{"compound": "ErNi9In2 intermetallic", "space_group": "P4/mbm", "method": "r²SCAN", "unit cell volume (24 atoms) [Å³]": 318.7}
{"compound": "HfTiMnRh", "space_group": "F-43m", "method": "r²SCAN", "unit cell volume (Z = 4) [Å³]": 242.1}
{"compound": "Ru3CoAl6 intermetallic", "space_group": "P3m1", "method": "GGA-PBEsol", "unit cell volume (10 atoms) [Å³]": 148.0}
{"compound": "Mg5Al2 intermetallic", "space_group": "C2/m", "method": "GGA-PBE", "unit cell volume [Å³]": 601.5, "number of formula units Z": 4, "volume per atom [Å³]": 21.48}
{"compound": "CuRuCoNi", "space_group": "F-43m", "method": "PET-OMat-S (machine-learned potential)", "unit cell volume [Å³]": 192.7, "number of formula units Z": 4, "volume per atom [Å³]": 12.04}
{"compound": "GdYSc4Al4", "space_group": "P-4n2", "method": "r²SCAN", "unit cell volume (Z = 2) [Å³]": 454.2}
{"compound": "lutetium yttrium oxide LuYO3", "space_group": "P3m1", "method": "GGA-PBEsol", "unit cell volume (5 atoms) [Å³]": 64.25}
{"compound": "V12Pt3Ga", "space_group": "Pmmm", "method": "r²SCAN", "unit cell volume (16 atoms) [Å³]": 219.2}
{"compound": "La3YCo2In2", "space_group": "Cm", "method": "GGA-PBEsol", "unit cell volume (Z = 2) [Å³]": 401.1}
{"compound": "ordered CuI0.25Br0.75", "space_group": "P-43m", "method": "GFN1-xTB (tight binding)", "unit cell volume (8 atoms) [Å³]": 206.7}
{"compound": "V2Ru3In", "space_group": "P4/mmm", "method": "GGA-PBEsol", "unit cell volume (Z = 1) [Å³]": 85.20}
{"compound": "Ba2CaZr3O9", "space_group": "Amm2", "method": "GGA-PBEsol", "unit cell volume [Å³]": 432.3, "number of formula units Z": 2}
{"compound": "MgZn2Cl6", "space_group": "C2/m", "method": "rVV10", "unit cell volume [Å³]": 393.8, "number of formula units Z": 2}
{"compound": "SnSi4Ge3C2", "space_group": "Imm2", "method": "GGA-PBE", "unit cell volume [Å³]": 355.7, "number of formula units Z": 2, "volume per atom [Å³]": 17.78}
{"compound": "Si2GeSn", "space_group": "Pmm2", "method": "GGA-PBE", "unit cell volume [Å³]": 98.90, "number of formula units Z": 1}
{"compound": "AsAlN2", "space_group": "P3m1", "method": "PET-OMat-S+D3(BJ) (machine-learned potential)", "unit cell volume [Å³]": 54.05, "number of atoms in the cell": 4}
{"compound": "FeIn2Se3S", "space_group": "R-3m", "method": "r2SCAN+rVV10", "unit cell volume (hexagonal axes, 42 atoms) [Å³]": 992.0}
{"compound": "bcc Li", "method": "r²SCAN", "unit cell volume [Å³]": 42.31, "number of atoms in the cell": 2}
{"compound": "Sr4(CN2)N2", "space_group": "Pnma", "method": "r²SCAN", "unit cell volume (36 atoms) [Å³]": 675.0, "volume per atom [Å³]": 18.75}
{"compound": "Tl2Hg4AlBr4Cl5", "space_group": "P1", "method": "HSEsol", "unit cell volume (16 atoms) [Å³]": 526.6}
{"compound": "Y3RhPt intermetallic", "space_group": "P2_1/c", "method": "r²SCAN", "unit cell volume [Å³]": 491.0, "number of formula units Z": 4}
{"compound": "K2NiF4-type Sr2ZrO4", "method": "DFT-LDA", "unit cell volume [Å³]": 208.5, "number of atoms in the cell": 14}
{"compound": "CuSc3P2Te2", "space_group": "P-4m2", "method": "MS2", "unit cell volume (8 atoms) [Å³]": 206.5}
{"compound": "Sc4Rh2CoPd intermetallic", "space_group": "C2/m", "method": "PET-OMat-S (machine-learned potential)", "unit cell volume (Z = 2) [Å³]": 269.8}